Computed values

r2SCAN meta-GGA run on tetragonal MgTe₂Zn [P4̄m2] finished: cell volume V = 248.8 Å³, number of formula units Z = 2